* Y8MgC4 (yttrium magnesium carbide) (C2/m, #12): r2SCAN electric field gradient (EFG) Vzz at magnesium nuclei 0.91 ×10²¹ V/m², quadrupole asymmetry parameter for magnesium 0.38, magnitude of the Mg quadrupole coupling constant 4.36 MHz, frequency of the uppermost Mg NQR line 1.28 MHz
* K2S6Sb3 (C2/m, #12), wavelength: 633, thickness: 10: r²SCAN+rVV10, from the optical spectrum Drude plasma frequency 1.79 eV
* monoclinic BaBiO3 (C2/m, #12): r2SCAN pressure derivative of the highest mode frequency 5.9 cm-1/GPa, mode Grüneisen parameter γ(ω_max) 1.35, minimum mode Grüneisen parameter for frequencies at or above 50 cm-1 0.55, bulk modulus B 118 GPa; vs observed: bulk modulus 157 GPa (high-pressure X-ray diffraction)
* Zr2FeZn (P4/mmm): r2SCAN average volume per atom 17.7 A^3/atom